DFT results

With HSE06+D3, we obtain for Mg2BrI3 (Pm) (+3% uniaxial strain along [010]) a min. optical phonon freq. at Γ (imag. as negative) of 61.27 cm⁻¹.
Calculations on RuSi₂ (Cmce, no. 64) with DFT-HSE06 yield a κ_L along a at room temperature (HSE06, BTE) of 23.77 W/(m K), a lattice contribution to the thermal conductivity along b at room temperature (Boltzmann transport, HSE06 hybrid functional) of 22.07 W/(m K), a HSE06 κ_ph(300 K) along the crystallographic c axis from the Peierls–Boltzmann equation of 20.95 W/(m K), a phonon mean-free-path at a normalised accumulated thermal conductivity of 0.5 at room temperature (Peierls–Boltzmann equation, HSE06) of 71.7 nm, an average lattice thermal conductivity without isotope scattering at room temperature from the Boltzmann transport equation using HSE06 of 23.48 W/(m K) and a relative contribution of four-phonon processes to the scattering of heat-carrying modes at room temperature, from the Boltzmann transport equation with HSE06 of 1.5 %.
With rMS-RPBEl, we obtain for HfMoZn₄ (F-43m, no. 216) a formation energy of -0.2 eV atom⁻¹.
Calculations on Na₂MgNiF₆ (P2₁/c, no. 14) with r2SCAN+U yield a m*_h,b of 15 m_0, a m_h at 3° to [100] of 17 m_0 and an effective hole mass along a direction tilted 3° from the normal to the a–b plane of 40 m_0.
With PBEsol+DMFT, we obtain for a (001) slab of MoRu₆ (t_film ≈ 12 Å, surface ∥ parent {210}_cubic, outermost Ru → Co) a largest local d moment surviving at long times in the paramagnet of 0.860 μ_B, a largest instantaneous d-shell magnetic moment of 1.765 μ_B and a quasiparticle mass enhancement of 1.613.
With DFT-r2SCAN, we obtain for Y2SnSi (Amm2) a computed band gap in the presence of spin-orbit coupling of 0.00 eV.
Calculations on Sr₂PdIrO₆ (C2/m, no. 12) (T = 300 K) with DFT-r2SCAN yield a median mean free path of heat-carrying phonons of 42 nm, a median speed of heat-carrying phonons of 2.8 km/s and a median relaxation time of heat-carrying phonons of 14 ps.
With r2SCAN+D4, we obtain for Nb₃TeBr₃Cl₄ (P3m1, no. 156) a shear modulus of 14 GPa and an elastic modulus of 35 GPa.
With DFT-r2SCAN, we obtain for CdZnO₂ (Cmc2₁, no. 36) (remark: without LO-TO splitting) a highest Γ-point phonon frequency of 543 cm⁻¹.
With DFT-r2SCAN, we obtain for LaV₃O₉ (P2₁/m, no. 11) a bulk elastic modulus of 74 GPa.
Calculations on In₂Ga₂Al₃N₇ (R3m, no. 160) with DFT-PBEsol yield a hole effective mass (harmonic mean over directions) of 0.543 m_0, an isotropic shear modulus μ (Hill approximation) of 85.36 GPa, a Hill-averaged Young's modulus of 219.8 GPa, a C11 of 305.6 GPa and a C12 of 106.8 GPa.
With DFT-HSE06, we obtain for KTl₂TbBr₆ (R3, no. 146) (remark: 4f levels left out) a computed min. direct gap of 4.94 eV.
Calculations on Hf₃Te (P4/nmm, no. 129) with r2SCAN+rVV10 yield a shear modulus of 40 GPa and an elastic modulus of 98 GPa.
With DFT-PBEsol, we obtain for rock-salt TbN an a-axis length of 4.890 Å. When it is measured, a = 4.933 Å (NaCl type).
Calculations on the orthorhombic FeAl₃Si₂ (001)/defect chalcopyrite ZnIn₂Te₄ (100) interface with r2SCAN+rVV10 yield a shortest distance across the interface of 2.52 Å and an interface dipole Δ of -0.632 eV.
With revPBE+D3, we obtain for Cr2AlC MAX phase (P63/mmc) (remark: in its own antiferromagnetic order) a magnetic moment per atom of 0.0 μB per atom.
Calculations on K₃SbI₆ (P2₁/c, no. 14) with r2SCAN+rVV10 yield a nearest-neighbour Sb–I distance of 3.03 Å and a nearest-neighbour K–I distance of 3.41 Å.
With r2SCAN with spin–orbit coupling, we obtain for holes in Mg3Al14O24 (Cm) (remark: The holes are so heavy that they may hop rather than move in bands, which the calculation assumes) a S (600 K, doping 1e+18 cm⁻³) of 745 uV/K, a S (600 K, doping 1e+19 cm⁻³) of 547 uV/K, a S (600 K, doping 1e+20 cm⁻³) of 347 uV/K and a S (600 K, doping 1e+21 cm⁻³) of 136 uV/K.
With DFT-r2SCAN, we obtain for Sr₂RuRh₃Si₄ (P-4m2, no. 115) (remark: metallic, and in good metals electrons carry most of the heat) a Pugh's ratio B/G of 1.27, a longitudinal acoustic velocity of 5.35 km/s, a transverse acoustic velocity of 3.32 km/s, an average sound speed v_avg of 3.66 km/s, a θ_Debye of 415 K and a κ_min of 0.97 W/(m K).
With r2SCAN+U, we obtain for Na₂NiVF₇ (Imma, no. 74) an average Bader volume per Na atom of 9.0 Å3, an average Bader volume per Ni atom of 8.6 Å3, an average Bader volume per V atom of 7.8 Å3 and an average Bader volume per F atom of 14.8 Å3.
With r2SCAN with spin–orbit coupling, we obtain for hole carriers in CuSi₂P₃ (Cc, no. 9) (remark: The undoped crystal's own electrons and holes change the coefficient by 10 μV/K or more up to 10¹⁸ per cm³ at 600 K and up to 10¹⁹ at 900 K, and the second set's often at heavier doping and lower temperature too. Those values, of which some even have their sign reversed, hang on the gap, and on giving electrons and holes the same relaxation time. r2SCAN usually makes a gap too narrow. HSE06 gives these bands a gap of 0.98 eV) a S (600 K, doping 1e+18 cm⁻³) of 297 uV/K, a S (600 K, doping 1e+19 cm⁻³) of 422 uV/K, a S (600 K, doping 1e+20 cm⁻³) of 234 uV/K and a S (600 K, doping 1e+21 cm⁻³) of 65 uV/K.
Calculations on V(O) in HfTi₃O₈ (P-1, no. 2) (2i site at (0.42, 0.63, 0.65)) with DD-RSH-CAM (remark: further charges may be stable) yield a double donor level (+2/+1) above E_v of 3.56 eV and a double donor level (+2/+1) below E_c of 1.30 eV.
Calculations on amorphous Hf-doped La₂O₃ (18 cation % Hf) with r2SCAN+rVV10 (remark: a learned potential made the glass; this method failed its lab check; its conductivities tend to be low) yield a κ_AF at room temperature of 0.741 W/(m K) and a coefficient of thermal diffusivity at room temperature of 0.345 mm²/s.
Calculations on C₁₅H₁₄N₄O₄ (P-1, no. 2) with r2SCAN with spin–orbit coupling yield a valence-band spin splitting of 0.00 meV, a coefficient α of the SOC-induced valence-band spin splitting of 0.00 eV Å, a spin splitting of the conduction band of 0.00 meV and a conduction-band spin-splitting constant α of 0.00 eV Å.